DFT (r2SCAN) predicts that zinc-blende CdSe (space group F-43m) has a unit cell volume (Z = 4) of 231.3 Å³. DFT (LDA) gives tetragonal Pb2TiVO6 (space group P4/mmm) a unit cell volume (Z = 1) of 114.0 Å³. MACE-MPA-0 (machine-learned potential) predicts that La2YAlO6 (space group P21/c) has a unit cell volume of 265.5 Å³ and a number of atoms in the cell of 20. DFT (r2SCAN) predicts that triclinic RbCd2MnO4(OH)4 (space group P-1) has a unit cell volume (32 atoms) of 415.7 Å³ and a volume per atom of 12.99 Å³.